{"compound": "tetragonal lanthanum cerium nitride (La4CeN5)", "space_group": "I4", "method": "r2SCAN", "unit cell volume [Å³]": 360.0, "number of atoms in the cell": 20, "volume per atom [Å³]": 18.00}
{"compound": "triclinic Ag5Sn2 intermetallic", "space_group": "P-1", "method": "r2SCAN", "unit-cell volume (7 atoms) [Å³]": 136.0, "volume per atom [Å³]": 19.43}
{"compound": "orthorhombic niobium molybdenum nitride (Nb2MoN3)", "space_group": "Cmcm", "method": "PET-MAD-S 1.6 (machine-learned potential)", "unit-cell volume (Z = 4) [Å³]": 251.9}
{"compound": "hexagonal TiPd3SiGe", "space_group": "P-6m2", "method": "PBEsol", "unit-cell volume (Z = 1) [Å³]": 87.11}
{"compound": "monoclinic strontium palladium germanide (Sr2PdGe2)", "space_group": "C2/m", "method": "r2SCAN", "cell volume [Å³]": 518.2, "number of formula units Z": 4}
{"compound": "cubic aluminum indium gallium antimonide (AlInGa6Sb8)", "space_group": "F-43m", "method": "PET-OMat-S (machine-learned potential)", "cell volume V [Å³]": 1974, "number of formula units Z": 4}
{"compound": "orthorhombic scandium indium iron oxide (ScIn2Fe3O9)", "space_group": "Cmc2_1", "method": "PBE+U", "cell volume V [Å³]": 718.2, "number of formula units Z": 4}
{"compound": "monoclinic Nb2Mo2S7Se", "space_group": "Cm", "method": "r²SCAN+D3(BJ)", "volume of the unit cell (24 atoms) [Å³]": 455.0}
{"compound": "hexagonal NbSeS", "space_group": "P-6m2", "method": "rev-vdW-DF2", "unit cell volume [Å³]": 253.8, "number of atoms in the cell": 12}
{"compound": "Fr3WAsSe3", "space_group": "Pnma", "method": "r2SCAN", "unit cell volume (32 atoms) [Å³]": 1336}
{"compound": "tetragonal copper titanium phosphide (CuTi2P3)", "space_group": "P-4m2", "method": "PBEsol", "unit cell volume (6 atoms) [Å³]": 84.10}
{"compound": "tetragonal CBrN", "space_group": "P4/nmm", "method": "PET-MAD-S 1.6+D3(BJ) (machine-learned potential)", "cell volume V (6 atoms) [Å³]": 137.7}
{"compound": "orthorhombic uranium chromium carbide (UCrC2)", "space_group": "Pnma", "method": "r2SCAN", "unit cell volume [Å³]": 187.5, "number of formula units Z": 4, "volume per atom [Å³]": 11.72}
{"compound": "tetragonal CsK2OCl", "space_group": "P4/mbm", "method": "MACE-MPA-0+D3(BJ) (machine-learned potential)", "unit cell volume [Å³]": 294.3, "number of formula units Z": 2}
{"compound": "tetragonal FeCo3Sn8 intermetallic", "space_group": "P422", "method": "PET-OMat-S (machine-learned potential)", "unit cell volume (Z = 1) [Å³]": 224.9, "volume per atom [Å³]": 18.74}
{"compound": "MoIr2Zn", "space_group": "Cmmm", "method": "MACE-MPA-0 (machine-learned potential)", "unit cell volume (Z = 2) [Å³]": 116.1}
{"compound": "trigonal Cd6Rh2Pt intermetallic", "space_group": "P-3m1", "method": "mBEEF", "unit-cell volume [Å³]": 160.2, "number of formula units Z": 1}
{"compound": "monoclinic silver cadmium selenide (Ag2CdSe2)", "space_group": "P2_1", "method": "r²SCAN+rVV10", "volume of the unit cell (Z = 4) [Å³]": 460.2, "volume per atom [Å³]": 23.01}
{"compound": "orthorhombic Ni4InGaAl2 intermetallic", "space_group": "Pmmm", "method": "PBEsol", "cell volume V [Å³]": 100.6, "number of formula units Z": 1}
{"compound": "tetragonal RuAl2 intermetallic", "space_group": "I4/mmm", "method": "r2SCAN", "unit-cell volume (6 atoms) [Å³]": 82.22, "volume per atom [Å³]": 13.70}
{"compound": "monoclinic YNbNiZn intermetallic", "space_group": "Pm", "method": "PBE", "unit-cell volume (4 atoms) [Å³]": 72.94}
{"compound": "Ti5NbC2As2", "space_group": "Amm2", "method": "PET-MAD-S 1.6 (machine-learned potential)", "volume of the conventional unit cell [Å³]": 276.6, "number of formula units Z": 2}
{"compound": "orthorhombic Sr3In3Sn8 intermetallic", "space_group": "Immm", "method": "r2SCAN", "conventional cell volume [Å³]": 844.5, "number of formula units Z": 2}
{"compound": "trigonal magnesium lead hydride (Mg2PbH6)", "space_group": "P-31m", "method": "PET-MAD-S 1.6 (machine-learned potential)", "unit cell volume [Å³]": 113.2, "number of formula units Z": 1, "volume per atom [Å³]": 12.57}
{"compound": "Heusler HfNi2Ga", "method": "PET-OMAD-S (machine-learned potential)", "unit cell volume (Z = 4) [Å³]": 216.6}
{"compound": "rhombohedral Mg2SiGeO6", "space_group": "R3", "method": "r2SCAN", "volume of the unit cell (hexagonal axes) [Å³]": 273.0, "number of atoms in the cell": 30, "volume per atom [Å³]": 9.099}
{"compound": "Rb2KOCl", "space_group": "Cmcm", "method": "r2SCAN", "cell volume (20 atoms) [Å³]": 580.8}
{"compound": "Mn2(NH3)S2", "space_group": "P21/m", "method": "r2SCAN", "volume of the unit cell [Å³]": 241.3, "number of formula units Z": 2}
{"compound": "Hg4Cu", "space_group": "I4/mmm", "method": "optB88-vdW", "remark": "doubtful: it relaxed to a cell whose proportions differ from the given one's by over 8%", "volume of the unit cell (Z = 2) [Å³]": 207.0}
{"compound": "rhombohedral calcium zinc manganese oxide (Ca3ZnMnO6)", "space_group": "R-3c", "method": "r²SCAN+rVV10", "unit cell volume (hexagonal axes) [Å³]": 751.7, "number of formula units Z": 6, "volume per atom [Å³]": 11.39}
{"compound": "RhPt", "space_group": "P4/mmm", "method": "HSE06", "unit cell volume (2 atoms) [Å³]": 28.58, "volume per atom [Å³]": 14.29}
{"compound": "orthorhombic lithium trisilicate (Li2Si3O7)", "space_group": "Pbcm", "method": "rigid-ion Morse (force field)", "conventional cell volume (48 atoms) [Å³]": 586.1}